First-principles data

HfCoSi in F-43m, (110) surface, 4.1 Å film by PBE -> magnetization M 0.0 Bohr magnetons per atom
F6 K1 Mo1 Rb2 in Fm-3m by r2SCAN+U -> calculated density 3.72 g cm⁻³, energy above the convex hull of competing phases -43 meV atom⁻¹ [experiment: density = 3.92 g/cm³ (elpasolite, powder)]
I3 Pb1 Tl1 in Cmcm by r2SCAN+rVV10 -> electron band mass 0.37 m_0
Ge1 Pa1 Pt1 in P63mc by r2SCAN -> volume per atom 21 A^3/atom
B3 F1 O4 in Cmc21, scheme: MBD, parts: chains by PBE+MBD -> V_atom (PBE+MBD) 12.59 A^3/atom, binding energy of chains in PBE+MBD 105 meV/Å
F7 Tl1 V2 in P-1 by r2SCAN+rVV10 -> E_form -3.0 eV/atom
H1 Li5 N2 in Imm2 by HSE06 -> theoretical E_gap 2.2 eV
F1 La1 Se1 in P63/mmc by r2SCAN -> static relative permittivity 19